{"formula": "PtTi₁₅O₃₂", "sg": "P1", "xc": "r²SCAN", "theoretical density [g/cm3]": 4.57, "decomposition energy ΔEd (compound minus competing phases) [meV atom⁻¹]": 18, "E_coh per atom [eV atom⁻¹]": 6.62}
{"formula": "Ba4PbBi3O12", "sg": "R-3", "xc": "r²SCAN+rVV10", "theoretical density [g/cm3]": 8.07, "decomposition energy ΔEd (compound minus competing phases) [meV atom⁻¹]": 6, "E_coh per atom [eV atom⁻¹]": 4.74, "DOS at the Fermi level [per eV per atom]": 0.10}
{"formula": "Sr₂Zr₃N₅", "sg": "R-3m", "xc": "r²SCAN", "theoretical density [g/cm3]": 6.16, "decomposition energy ΔEd (compound minus competing phases) [meV atom⁻¹]": 0, "E_coh per atom [eV atom⁻¹]": 6.11, "DOS at the Fermi level [per eV per atom]": 0.16}
{"formula": "Ni₂MnS₃", "sg": "Imm2", "xc": "r²SCAN", "theoretical density [g/cm3]": 4.17, "decomposition energy ΔEd (compound minus competing phases) [meV atom⁻¹]": 80, "E_coh per atom [eV atom⁻¹]": 4.18, "DOS at the Fermi level [per eV per atom]": 0.56}
{"formula": "Y4AuAl12", "sg": "Im-3m", "xc": "r²SCAN", "theoretical density [g/cm3]": 4.49, "decomposition energy ΔEd (compound minus competing phases) [meV atom⁻¹]": 20, "E_coh per atom [eV atom⁻¹]": 4.21, "DOS at the Fermi level [per eV per atom]": 0.31}
{"formula": "amorphous Sb50S27Te23", "xc": "r²SCAN+rVV10", "remark": "a learned potential made the glass", "density (d) [g/cm3]": 5.266, "Young's modulus (Y) [GPa]": 23.458, "average coordination number": 2.663, "bond length (mean) [angstrom]": 2.736, "formation energy E_f [eV atom⁻¹]": -0.061}
{"formula": "tantala (Ta₂O₅)", "sg": "I4₁/amd", "case": "spin-paired calculation", "experimental value": "Ta2O5 (phase not stated): density = 8.2 g/cm³ (printed as specific gravity), cohesive energy = 7.16 eV per atom (atomization enthalpy at 298 K, from measured heats, thermochemical cycle)", "xc": "r²SCAN+rVV10", "theoretical density [g/cm3]": 7.63, "E_coh per atom [eV atom⁻¹]": 7.53}
{"formula": "Fe₇Zn", "sg": "I4/mmm", "xc": "r²SCAN", "theoretical density [g/cm3]": 7.97}
{"formula": "Hf₂FeAs₂", "sg": "P6₃/mmc", "xc": "r²SCAN", "theoretical density [g/cm3]": 10.93, "decomposition energy ΔEd (compound minus competing phases) [meV atom⁻¹]": 174, "E_coh per atom [eV atom⁻¹]": 5.37, "DOS at the Fermi level [per eV per atom]": 0.49}
{"formula": "BiAsO₃", "sg": "P2₁/c", "xc": "r²SCAN+D4", "theoretical density [g/cm3]": 7.29, "decomposition energy ΔEd (compound minus competing phases) [meV atom⁻¹]": -45}
{"formula": "Y3Sb5O12", "sg": "I-43m", "xc": "r²SCAN", "theoretical density [g/cm3]": 5.65, "decomposition energy ΔEd (compound minus competing phases) [meV atom⁻¹]": -42, "E_coh per atom [eV atom⁻¹]": 5.37}
{"formula": "PdPtCuGa", "sg": "F-43m", "xc": "r²SCAN", "remark": "elastically unstable", "theoretical density [g/cm3]": 13.1}
{"formula": "dibarium nitride (Ba₂N)", "sg": "R-3m", "xc": "r²SCAN", "theoretical density [g/cm3]": 4.49, "E_coh per atom [eV atom⁻¹]": 3.54, "DOS at the Fermi level [per eV per atom]": 0.589}
{"formula": "SrGaS₃", "sg": "Cmmm", "xc": "r²SCAN", "theoretical density [g/cm3]": 3.72, "decomposition energy ΔEd (compound minus competing phases) [meV atom⁻¹]": 182, "E_coh per atom [eV atom⁻¹]": 3.98}
{"formula": "LaAuRuO₄", "sg": "P2/c", "xc": "r²SCAN", "theoretical density [g/cm3]": 7.33, "decomposition energy ΔEd (compound minus competing phases) [meV atom⁻¹]": 207, "E_coh per atom [eV atom⁻¹]": 5.32, "DOS at the Fermi level [per eV per atom]": 0.07}
{"formula": "CuBSeS", "sg": "Cc", "xc": "r²SCAN", "theoretical density [g/cm3]": 4.99, "decomposition energy ΔEd (compound minus competing phases) [meV atom⁻¹]": 35, "E_coh per atom [eV atom⁻¹]": 4.20}